Simulation summary

Formula; Space group; Theory; Thermal expansion at 300 K (a) [ppm/K]; Thermal expansion at 300 K (b) [ppm/K]; Thermal expansion at 300 K (c) [ppm/K]
β-lithium orthotantalate; -; r²SCAN; 13.6; 12.9; 24.0
SrSc2S4; Pnma; r²SCAN; 13.2; 11.1; 9.5
silver cadmium indium sulfide (AgCd2InS4); I-42m, #121; r2SCAN+rVV10; 4.6; 4.6; 0.1